molybdenum(III) oxide (P63/mcm)
functional: r²SCAN+U
unit-cell volume (Z = 2): 123.5 Å³

FeCoNi (I4mm)
functional: EAM (force field)
conventional cell volume (Z = 2): 67.87 Å³

ScLiSTe (Pmm2)
functional: revTPSS
volume of the unit cell (4 atoms): 89.30 Å³
volume per atom: 22.32 Å³

Cu3SbSe4 (Pmn21)
functional: r2SCAN
unit cell volume (Z = 2): 361.8 Å³

thallium chloride (Cmcm)
functional: r²SCAN+rVV10+SOC
conventional cell volume: 233.3 Å³
number of atoms in the cell: 8

NiPt2Co (C2/m)
functional: HSE06
conventional cell volume (Z = 2): 110.0 Å³

mercury(II) cyanamide (R-3m)
functional: PBEsol0
unit cell volume (hexagonal axes, 12 atoms): 164.4 Å³
volume per atom: 13.70 Å³

CaCuScTe3 (Cmcm)
functional: r²SCAN+rVV10
unit-cell volume: 629.0 Å³
number of atoms in the cell: 24